Simulation summary

According to r2SCAN with HSE06 band edges, manganese replacing magnesium in MgMoO₄·H₂O in P-1 (in the growth that favours it most) has a ΔH_f (E_F = E_VBM + E_g/2) of 0.05 eV.